Computed values

With PBEsol, we obtain for BaY2O4 in Fd-3m a bulk modulus of 113 GPa.

Calculations on La3S4 in I-43d with r²SCAN yield a bulk modulus of 79 GPa. Experimentally, it has a bulk modulus of 74 GPa.